Calculated properties

Task: estimate the HSE06 + spin-orbit coupling result for the AlAs1−xSbx (x = 0.875)/HgxCd1−xSe (x = 0.3125) interface, (110) orientation, at the in-plane lattice constant of AlAs0.125Sb0.875 (remark: this method failed a lab check: barrier for electrons).
Answer: CBO (Hg0.3125Cd0.6875Se relative to AlAs0.125Sb0.875) -1.507 eV

Task: estimate the HSE06 + spin-orbit coupling result for the In0.1875Al0.375Ga0.4375N/GaN interface, (0001) orientation, at the in-plane lattice constant of GaN.
Answer: CBO (GaN relative to In0.1875Al0.375Ga0.4375N) 0.097 eV, calculated energy gap of In0.1875Al0.375Ga0.4375N 3.201 eV and calculated energy gap of GaN 3.223 eV

Q: What does a dielectric-dependent hybrid + spin-orbit coupling give for the BaxSr1−xHfO3 (x = 0.5)/SrSnO3 interface, (001) orientation, at the in-plane lattice constant of Ba0.5Sr0.5HfO3 (remark: this method failed a lab check: barrier for electrons)?
A: The CBO (SrSnO3 relative to Ba0.5Sr0.5HfO3) is -2.214 eV.

Q: What does a dielectric-dependent hybrid + spin-orbit coupling give for the PbZrxGe1−xO3 (x = 0.25)/AgSbO3 interface, (001) orientation, at the in-plane lattice constant of SrTiO3 (remark: this method failed a lab check: barrier for electrons)?
A: The CBO (AgSbO3 relative to PbZr0.25Ge0.75O3) is -2.30 eV.

Task: estimate the a dielectric-dependent hybrid + spin-orbit coupling result for the β-(InxGa1−x)2O3 (x = 0.25)/β-AlxIn1−xGaO3 (x = 0.5) interface, (−201) orientation, at the in-plane lattice constant of β-In0.25Ga1.75O3.
Answer: CBO (β-Al0.5In0.5GaO3 relative to β-In0.5Ga1.5O3) 0.262 eV, calculated energy gap of β-In0.5Ga1.5O3 4.54 eV and calculated energy gap of β-Al0.5In0.5GaO3 4.73 eV

Task: estimate the HSE06 + spin-orbit coupling result for the InxGa1−xAs (x = 0.25)/GaAs1−xPx (x = 0.125) interface, (001) orientation, at the in-plane lattice constant of GaAs.
Answer: CBO (GaAs0.875P0.125 relative to In0.25Ga0.75As) 0.303 eV, VBO (In0.25Ga0.75As relative to GaAs0.875P0.125) 0.148 eV, calculated energy gap of In0.25Ga0.75As 0.950 eV and calculated energy gap of GaAs0.875P0.125 1.40 eV

Task: estimate the HSE06 + spin-orbit coupling result for the InxGa1−xSb (x = 0.0625)/AlxGa1−xSb (x = 0.4375) interface, (001) orientation, at the in-plane lattice constant of GaSb.
Answer: CBO (Al0.4375Ga0.5625Sb relative to In0.0625Ga0.9375Sb) 0.404 eV, VBO (In0.0625Ga0.9375Sb relative to Al0.4375Ga0.5625Sb) 0.216 eV, calculated energy gap of In0.0625Ga0.9375Sb 0.499 eV and calculated energy gap of Al0.4375Ga0.5625Sb 1.120 eV

Q: What does HSE06 + spin-orbit coupling give for the Hg0.6875Zn0.3125S0.0625Te0.9375/Zn0.125Cd0.875Se0.375Te0.625 interface, (001) orientation, at the in-plane lattice constant of CdTe?
A: The CBO (Zn0.125Cd0.875Se0.375Te0.625 relative to Hg0.6875Zn0.3125S0.0625Te0.9375) is 0.495 eV, the VBO (Hg0.6875Zn0.3125S0.0625Te0.9375 relative to Zn0.125Cd0.875Se0.375Te0.625) is 0.423 eV, the calculated energy gap of Hg0.6875Zn0.3125S0.0625Te0.9375 is 0.143 eV and the calculated energy gap of Zn0.125Cd0.875Se0.375Te0.625 is 1.06 eV.